{"compound": "Cu2ZnSiTe4", "space_group": "Pmn21", "method": "r2SCAN+rVV10", "cell volume (Z = 2) [Å³]": 418.6, "volume per atom [Å³]": 26.16}
{"compound": "B2 Fe1 Ni1", "space_group": "Pmn2_1", "method": "GGA-PBEsol", "unit-cell volume [Å³]": 61.51, "number of atoms in the cell": 8, "volume per atom [Å³]": 7.689}